Within HSE06 hybrid DFT, phosphorus replacing sulfur in ε-In₂S₃ is found to have a transition level (+3/+1) above Ev of 1.07 eV and a transition level (+3/+1) below Ec of 0.32 eV.
Yttrium replacing barium in tetragonal Ba1 Mo4 O16 P2 (I4̄2m) was studied in r2SCAN with HSE06 band edges (remark: further charges may be stable), where its donor level (+1/0) above Ev equals 1.64 eV and its donor level (+1/0) below Ec equals 1.57 eV.
tetragonal Ag1 N2 P1 (I4̄2d) (at a pressure of 12 GPa) was studied in r2SCAN meta-GGA, where its lowest zone-center optical phonon frequency (negative if imaginary) equals 105.1 1/cm, its ⟨ε∞⟩ equals 5.490, its long-wavelength refractive index n∞ averaged over polarisation directions equals 2.343 and its birefringence Δn (ne − no) equals -0.062.
tetragonal Ca1 Pt5 Y4 (P4/mmm) was studied in r2SCAN meta-GGA, where its Ca 3d partial density of states at the Fermi level per eV per Ca atom equals 0.34, its Y 4d partial density of states at the Fermi level per eV per Y atom equals 0.51 and its Pt 5d partial density of states at the Fermi level per eV per Pt atom equals 0.19.
A dilute O solute on C's site in Nb2AlC MAX phase (P63/mmc) was studied in r2SCAN meta-GGA (remark: with a chemical potential of -1.0 eV for the replaced atom), where its enthalpy of solution from the pure element equals -2.40 eV.
Co2PdPt6 (C2/m) was studied in r2SCAN meta-GGA, where its Co local moment equals 2.29 Bohr magnetons and its Pd local moment equals 0.31 Bohr magnetons.
Within r2SCAN shifted to the HSE06 gap, RaBe3O4 (P-62c) is found to have a direct-transition absorption onset at α = 1 × 10⁴ cm⁻¹ of 6.09 eV, a calculated optical absorption onset relative to Eg of 0.84 eV, a direct-transition absorption onset at α = 10 × 10⁴ cm⁻¹ of 6.54 eV, a direct optical absorption coefficient α at λ = 589 nm of 0.00 per μm and a limiting efficiency of a 0.5-micrometre-thick solar cell based on the direct absorption spectrum of 0.0 %.
tetragonal Pt2 S1 Se1 (P4̄m2) was studied in r2SCAN meta-GGA, where its bulk elastic modulus equals 130 GPa.
Within r2SCAN+rVV10, CoCr₂O₄ (100) [Fd3̄m] with a Na (100) [Im3̄m] overlayer is found to have a shortest interfacial contact distance of 2.31 Å and an interfacial dipole of -3.08 eV.
Te-Ge-Si glass (36 at.% Ge and 27 at.% Si, balance Te) was studied in r2SCAN+rVV10 (remark: a learned potential made the glass), where its material density equals 4.765 g/cm3, its E equals 42.836 GPa, its mean coordination number equals 3.250, its bond length averaged over all bonds equals 2.530 Å and its formation energy relative to the pure elements equals 0.099 eV/atom.
Within r2SCAN meta-GGA, tetragonal Ag1 Mg1 Sc1 Y1 (P4mm) is found to have an EFG tensor eigenvalue Vzz for Y of -0.57 ×10²¹ V/m², a quadrupole asymmetry parameter for yttrium of 0.00, an EFG tensor eigenvalue Vzz for Sc of 1.48 ×10²¹ V/m², a quadrupole asymmetry parameter for scandium of 0.00, a Sc NQCC (absolute value) of 7.86 MHz and a highest Sc NQR frequency of 1.68 MHz.
orthorhombic Al1 Cu3 (Pmmn) was studied in OFR2, where its calculated bandgap equals 0.00 eV.